First-principles data

crystal & space group & case & theory & remark & result \\
\hline
Ag$_{2}$MoI$_{4}$O$_{14}$ & #15 & - & hybrid DFT (HSE06) & - & calculated energy gap 3.60 eV \\
Co$_{5}$Ge$_{7}$ & #107 & - & DFT (r2SCAN) & - & unscreened plasma energy of the conduction electrons 2.46 eV; smallest eigenvalue of the unscreened plasma frequency tensor 1.90 eV; lowest plasmon energy ħω_pl 19.77 eV; solar-weighted absorptance of an optically thick sample 49 %; luminous transmittance of a 10 nm thick film 24 %; hyperbolic window width 0.01 eV \\
Sc5Pd4Pt & P4/mmm & - & DFT (r2SCAN) & - & elastic constant C$_{11}$ 175 GPa; elastic constant C$_{12}$ 104 GPa; elastic constant C$_{13}$ 102 GPa; elastic constant C$_{33}$ 176 GPa; elastic constant C$_{44}$ 45.9 GPa; elastic constant C$_{66}$ 46.6 GPa \\
MgAg$_{3}$ZnGa & #11 & - & DFT (r2SCAN) & - & unscreened plasma energy of the conduction electrons 6.06 eV; smallest eigenvalue of the unscreened plasma frequency tensor 5.44 eV; lowest plasmon energy ħω_pl 9.85 eV; quasi-static Q$_{LSPR}$ (−ε$_{1}$/ε$_{2}$) at 633 nm 1.5; solar-weighted absorptance of an optically thick sample 19 %; luminous transmittance of a 10 nm thick film 23 % \\
Cs$_{4}$LiPu$_{3}$O$_{12}$ & #42 & - & DFT (r2SCAN) & - & d$_{NN}$(Pu–O) 1.83 Å; d$_{NN}$(Li–O) 1.94 Å; d$_{NN}$(Cs–O) 3.04 Å \\
V$_{4}$Cr$_{3}$Ir & #123 & - & DFT (r2SCAN) & - & V-site V$_{zz}$ -0.16 ×10²¹ V/m²; absolute value of the nuclear quadrupole coupling constant of vanadium 0.195 MHz; highest NQR transition frequency for V 0.041 MHz \\
C$_{11}$H$_{12}$O$_{3}$ & #4 & - & r2SCAN+rVV10 & - & formation energy relative to the convex hull 202 meV/atom; cohesive energy per atom 4.91 eV atom⁻¹; ρ$_{calc}$ 1.45 g cm⁻³ \\
Rb2RhBr2F4 & I4/mmm & - & hybrid DFT (HSE06) & - & calculated energy gap 1.80 eV \\
Gd$_{6}$UO$_{12}$ & #148 & - & DFT (r2SCAN) & - & E$_{f}$ -3.73 eV atom⁻¹ \\
HfTi$_{3}$Ge$_{2}$ & #107 & - & PET-OMAD-S (machine-learned potential) & - & volume 16.6 A^3/atom \\
HfTi$_{2}$Ga$_{2}$ & #127 & - & DFT (r2SCAN) & - & magnitude of the spin contribution to the titanium magnetic moment in the presence of SOC 0.70 μ_B \\
Fm-3m Pt(110) on I4/mmm La2O2Te(103) & - & - & r2SCAN+rVV10 & - & shortest distance across the interface 2.08 Å; interface dipole barrier 1.94 eV \\
CsRb(IO$_{3}$)$_{2}$ & #6 & - & DFT (r2SCAN) & - & mean net atomic charge of Cs from Bader analysis 0.88 e; mean net atomic charge of Rb from Bader analysis 0.89 e; mean net atomic charge of I from Bader analysis 2.65 e; mean net atomic charge of O from Bader analysis -1.18 e \\
C$_{20}$H$_{12}$N$_{2}$O$_{8}$ & #2 & - & r2SCAN+rVV10 & - & E$_{f}$ -0.24 eV atom⁻¹ \\
Ir2NbGa & P4/mmm & - & DFT (r2SCAN) & - & 5d-projected electron count per Ir site in the occupied bands 8.0; centroid of the occupied Ir 5d PDOS (E$_{F}$ = 0) -3.15 eV; 4d-projected electron count per Nb site in the occupied bands 4.1; centroid of the occupied Nb 4d PDOS (E$_{F}$ = 0) -2.74 eV; 4s-projected electron count per Ga site in the occupied bands 1.0; centroid of the occupied Ga 4s PDOS (E$_{F}$ = 0) -8.07 eV \\
Cu$_{9}$O$_{2}$(PO$_{4}$)$_{4}$(OH)$_{2}$ & #2 & - & r2SCAN+U & - & calculated energy gap 1.99 eV \\
Ga$_{8}$Te$_{7}$Se$_{5}$(1 1 -1) surface & #6 & - & r2SCAN+rVV10 & perhaps lowered by a distortion & surface formation energy 0.52 J/m2 \\
P42/mnm IrO2(100) on P42/nmc ZrO2(100) & - & - & r2SCAN+rVV10 & this method failed a lab check: work of separation & work of separation W$_{sep}$ 2.16 J/m2 \\
Tl$_{2}$Co$_{3}$ScF$_{12}$ & #12 & - & r2SCAN+U & - & Tl-site V$_{zz}$ 5.31 ×10²¹ V/m²; Tl quadrupolar asymmetry parameter η$_{Q}$ 0.10; Sc-site V$_{zz}$ -1.39 ×10²¹ V/m²; Sc quadrupolar asymmetry parameter η$_{Q}$ 0.07; absolute value of the nuclear quadrupole coupling constant of scandium 7.40 MHz; highest NQR transition frequency for Sc 1.58 MHz \\
GaAl$_{3}$P$_{3}$Sb & #156 & - & DFT-PBEsol & - & lowest optical phonon frequency at Γ (imaginary shown as negative) 48.71 1/cm \\
PtC$_{10}$N$_{2}$H$_{10}$Cl$_{2}$ & #2 & - & r2SCAN+rVV10 & - & mean net atomic charge of N from Bader analysis -1.27 e; mean net atomic charge of H from Bader analysis 0.10 e; mean net atomic charge of Pt from Bader analysis 0.71 e; mean net atomic charge of C from Bader analysis 0.19 e; mean net atomic charge of Cl from Bader analysis -0.54 e \\
CaYGaGe & Amm2 & - & DFT (r2SCAN) & - & density of states at the Fermi level 0.51 per eV per atom \\
LaZn$_{3}$Ga$_{2}$ & #12 & - & DFT (r2SCAN) & - & 5d-projected electron count per La site in the occupied bands 2.4; centroid of the occupied La 5d PDOS (E$_{F}$ = 0) -2.31 eV; 4f-projected electron count per La site in the occupied bands 0.2; centroid of the occupied La 4f PDOS (E$_{F}$ = 0) -1.51 eV; 3d-projected electron count per Zn site in the occupied bands 10; centroid of the occupied Zn 3d PDOS (E$_{F}$ = 0) -7.71 eV \\
YScTe$_{3}$ & #11 & - & r2SCAN+rVV10 & - & elastic constant C$_{11}$ 61.6 GPa; elastic constant C$_{12}$ 20.4 GPa; elastic constant C$_{13}$ 23.2 GPa; elastic constant C$_{22}$ 73.6 GPa; elastic constant C$_{23}$ 20.0 GPa; elastic constant C$_{33}$ 62.8 GPa \\
Ni$_{2}$Pt$_{3}$Zn$_{4}$ & #12 & - & DFT (r2SCAN) & - & 3d-projected local density of states at the Fermi level per eV per nickel atom 0.71; 5d-projected local density of states at the Fermi level per eV per platinum atom 0.31; 3d-projected local density of states at the Fermi level per eV per zinc atom 0.011 \\
Ag$_{2}$CoSiTe$_{4}$ & #121 & - & PBEsol+DMFT & - & maximum PM-phase persistent d-shell moment 1.899 μ_B; max. d-shell μ$_{inst}$ 2.008 μ_B \\
rutile TaO$_{2}$ & #136 & - & hybrid DFT (HSE06) & - & electronic density of states near the Fermi level (within about 0.2 eV) 0.193 states/eV per atom \\
La$_{2}$Ni$_{4}$ZnP$_{3}$ & #115 & - & DFT (r2SCAN) & - & elastic constant C$_{11}$ 224 GPa; elastic constant C$_{12}$ 73.2 GPa; elastic constant C$_{13}$ 107 GPa; elastic constant C$_{33}$ 194 GPa; elastic constant C$_{44}$ 82.6 GPa; elastic constant C$_{66}$ 47.8 GPa \\
monoclinic HfO$_{2}$ & - & W substitutional on Hf paired with an O interstitial & PBE0 & - & binding energy of the complex (isolated defects minus complex) for (W$_{Hf}$–O$_{i}$) (q = 0) formed from W$_{Hf}$ (q = +2) + O$_{i}$ (q = -2) 1.25 eV; binding energy of the complex (isolated defects minus complex) for (W$_{Hf}$–O$_{i}$) (q = -1) formed from W$_{Hf}$ (q = +1) + O$_{i}$ (q = -2) 0.74 eV \\
RbLa9Ir4O24 & I4/m & - & DFT (r2SCAN) & without LO-TO splitting & highest-frequency Γ mode without LO–TO splitting 709 1/cm \\
BaAg$_{2}$SbSe$_{4}$ & #23 & - & r2SCAN+rVV10 & - & density of states at the Fermi level 0.20 per eV per atom \\
Na$_{2}$BiScO$_{4}$ & #10 & - & r2SCAN shifted to the HSE06 gap+SOC & - & refractive index in the long-wavelength limit 2.15; ion-clamped dielectric constant 4.64; n at 589 nm 2.26; birefringence Δn at long wavelengths 0.225; refractive-index anisotropy at 589 nm 0.249; Abbe no. 13 \\